crystal & symmetry & method & result \\
\hline
Ti3Pd4 & #139 & PBEsol & cell volume V 212.2 Å³; number of atoms in the cell 14 \\
PdRh2PtAg2 & #12 & HSE06 & unit cell volume 367.4 Å³; number of atoms in the cell 24 \\
Al2NP & #156 & PBEsol & unit cell volume 59.75 Å³; number of formula units Z 1 \\
L12 TiAl3 & Pm-3m & r2SCAN & unit cell volume (4 atoms) 61.92 Å³ \\
YCu2 & #74 & r²SCAN+rVV10 & cell volume 208.8 Å³; number of atoms in the cell 12; volume per atom 17.40 Å³ \\
Mo3S3Se2Te & #8 & MACE-MPA-0+D3(BJ) (machine-learned potential) & volume of the unit cell 356.6 Å³; number of formula units Z 2; volume per atom 19.81 Å³ \\
KNbSe3 & #148 & r2SCAN & conventional cell volume (hexagonal axes, Z = 6) 876.9 Å³ \\
CsK2NaAu2As2 & #6 & r2SCAN & cell volume V 241.3 Å³; number of formula units Z 1; volume per atom 30.17 Å³ \\
LaTeCl & #129 & r²SCAN+rVV10 & conventional cell volume (6 atoms) 170.2 Å³ \\
Ge2O3 & #148 & r2SCAN & unit-cell volume (hexagonal axes, Z = 6) 417.3 Å³; volume per atom 13.91 Å³ \\
Ca2GeS3 & #15 & SevenNet-l3i5 (machine-learned potential) & unit cell volume 548.9 Å³; number of formula units Z 4 \\
W4Mo & #166 & EAM (force field) & volume of the conventional unit cell (hexagonal axes) 238.3 Å³; number of atoms in the cell 15 \\
ZnTiPt2 & Fm-3m & r2SCAN & conventional cell volume (Z = 4) 239.3 Å³ \\
CsYCdSe3 & #63 & PBE & volume of the conventional unit cell (24 atoms) 788.8 Å³ \\
NiIn2 & Fm-3m & r2SCAN & unit cell volume (Z = 4) 234.3 Å³ \\
MgNb3Ir2NiIn2 & #38 & HSE12s & conventional cell volume (18 atoms) 295.0 Å³; volume per atom 16.39 Å³ \\